[optB88-vdW] 2H-silver gallium oxide (P6_3/mmc, No. 194): conduction-band effective mass = 0.34 mₑ
[DFT-r2SCAN] Cd2BeSi2O7 (P-421m): conduction-band effective mass = 0.38 mₑ
[DFT-r2SCAN] mercury(I) oxide (C2/c, No. 15): conduction-band effective mass = 0.34 mₑ
[AM05] zinc-blende ZnS (F-43m, No. 216), at 12 GPa: conduction-band effective mass = 0.20 mₑ; vs measured: ZnS (zincblende, F-43m) at ambient pressure: electron mass = 0.3 m_e (298 K)
[DFT-PBEsol] wurtzite boron phosphide, +2.4% biaxial strain in the (11-20) plane, other dimensions held: conduction-band effective mass = 0.35 mₑ; vs measured: unstrained BP (zincblende, F-43m): electron mass = 0.67 m_e (300 K)
[mBJ] BAlP2 (P3m1, No. 156): conduction-band effective mass = 0.32 mₑ
[DFT-PBEsol] calcium cyanamide (R-3m, No. 166), on the lattice of CdCN2 (remark: doubtful): conduction-band effective mass = 0.59 mₑ
[DFT-r2SCAN] BN (Fmm2), at 2 GPa: conduction-band effective mass = 0.45 mₑ
[DFT-PBEsol] NaN3 (R-3m): conduction-band effective mass = 1.48 mₑ
[DFT-r2SCAN] Al2GaN3 (Immm): conduction-band effective mass = 0.39 mₑ
[PBE+D3] 3C-silicon carbide (F-43m, No. 216), -1% uniaxial strain along [110] (remark: doubtful): conduction-band effective mass = 0.29 mₑ; vs measured: unstrained SiC (cubic, F-43m): electron mass = 0.345 m_e (average mass at X valley)
[DFT-r2SCAN] ordered Mg0.25Zn0.75Te (I-42m, No. 121): conduction-band effective mass = 0.15 mₑ
[r2SCAN+rVV10] KAcSiSe4 (P2_1, No. 4): conduction-band effective mass = 0.82 mₑ
[r2SCAN+rVV10] CaMnCdP2 (P2_1/m, No. 11): conduction-band effective mass = 0.76 mₑ
[DFT-r2SCAN] YScIn2N4 (P4mm, No. 99): conduction-band effective mass = 0.34 mₑ
[r2SCAN+rVV10] Li4(CN2)S (P4/mmm, No. 123): conduction-band effective mass = 0.60 mₑ
[DFT-PBE] GST124, free-standing 2D crystal, +1% biaxial strain in its plane (remark: doubtful: the gap is so narrow that the bands may be inverted): conduction-band effective mass = 0.09 mₑ
[DFT-PBEsol] HfPtSi (F-43m, No. 216), +2.4% biaxial strain in the (001) plane: conduction-band effective mass = 1.23 mₑ
[DFT-PBEsol] Ruddlesden-Popper barium orthostannate (I4/mmm, No. 139), at 1.5 GPa: conduction-band effective mass = 0.39 mₑ
[r2SCAN+rVV10] CaInCl4 (C2/m, No. 12): conduction-band effective mass = 0.68 mₑ
[DFT-PBEsol] ordered In0.5Al0.5N (R3m, No. 160): conduction-band effective mass = 0.13 mₑ
[DFT (LDA)] antifluorite rubidium selenide, -2.25% biaxial strain in the (001) plane: conduction-band effective mass = 0.30 mₑ
[AM05] Ga2AlN3 (P3m1): conduction-band effective mass = 0.21 mₑ
[r2SCAN+rVV10] RbAu3Se2 (P-3m1, No. 164): conduction-band effective mass = 0.38 mₑ